Calculated properties

We ran PBE on tetragonal ZnIn<sub>2</sub>Se<sub>4</sub> (zinc indium selenide) in I-4 and found that its unit-cell volume is 397.2 Å³ and its number of formula units Z is 2.
When hexagonal DyZrB<sub>4</sub> (dysprosium zirconium boride) in P6/mmm is calculated with r2SCAN, the unit-cell volume (Z = 1) is 66.60 Å³.
When Y4PtTe5 in C2/m is calculated with r2SCAN+rVV10, the unit cell volume is 658.4 Å³, the number of atoms in the cell is 20 and the volume per atom is 32.92 Å³.
When rhombohedral BaSrBiSbO<sub>6</sub> in R3 is calculated with HSE06, the cell volume (hexagonal axes) is 456.3 Å³, the number of formula units Z is 3 and the volume per atom is 15.21 Å³.
When tetragonal scheelite bismuth orthovanadate in I4<sub>1</sub>/a is calculated with r2SCAN+D3, the cell volume (Z = 4) is 301.9 Å³.
When TlAgTe in Pnma is calculated with r2SCAN, the unit-cell volume is 342.0 Å³, the number of formula units Z is 4 and the volume per atom is 28.50 Å³.
We ran r2SCAN+U+rVV10 on rhombohedral HgCrBr<sub>3</sub> (mercury chromium bromide) in R-3 and found that its cell volume V (hexagonal axes) is 922.5 Å³ and its number of atoms in the cell is 30.
When 3R-molybdenum(IV) telluride is calculated with rev-vdW-DF2, the volume of the unit cell (hexagonal axes, Z = 3) is 231.7 Å³.